Simulation summary

AuNiFe2 [P4mm, no. 99] / r²SCAN / D(EF) with spin-orbit interaction 0.56 per eV per atom
HgGa4As4Se [R3m], Si on Ga's site, site 3a at 0 0 0.4 / r2SCAN+rVV10 with HSE06 band edges / (1+/0) donor level above the valence band 0.98 eV / (1+/0) donor level below the conduction band 0.00 eV
Au2Cs5Br [Cmcm, no. 63] / r²SCAN / bromine electric field gradient (Vzz) -1.03 ×10²¹ V/m² / asymmetry parameter of the electric field gradient at Br 0.15 / unsigned quadrupole coupling constant (QCC) of Br 7.71 MHz / maximum bromine nuclear quadrupole resonance (NQR) frequency 3.87 MHz
Pt5CrV4 [P4/mmm, no. 123] / r2SCAN + spin-orbit coupling / m_orb(Cr) for M ∥ a 0.026 μB